Q: What does r2SCAN+rVV10 give for C2H6P2S6 [P21/c]?
A: The electrons per atom (filled shells, C 2p) is 3.4, the band centre from the valence band top (filled shells, C 2p) is -5.29 eV, the electrons per atom (filled shells, H 1s) is 0.7, the band centre from the valence band top (filled shells, H 1s) is -5.94 eV, the electrons per atom (filled shells, P 3p) is 2.8 and the electrons per atom (filled shells, S 3p) is 4.4.